compound; symmetry; system; method; remark; result
ZrMnAl5; P4/mmm, no. 123; -; r2SCAN; -; bulk modulus 100 GPa
Y2CrMnSi2C; Cm, no. 8; -; r2SCAN+SOC; -; orbital moments (spins along b, Cr) -0.020 μB
WO glass (atomic ratio W:O = 25:75); -; O-site P, mean across sites; HSE06; "this method failed its lab check; a learned potential made the glass; only 2 of 6 sites gave a value"; effective correlation energy U (charge 0) -0.22 eV
Cs3Bi2Br9 (caesium bismuth bromide); P-3m1, no. 164; Bi-site Co, defect formation energy minimized over growth conditions; r2SCAN+rVV10 with HSE06 band edges; further charges may be stable; "formation energy with Fermi level at valence band top (charge 0) 1.58 eV; formation energy with Fermi level at valence band top (charge -1) 2.31 eV; formation energy with Fermi level at valence band top (charge -2) 5.65 eV"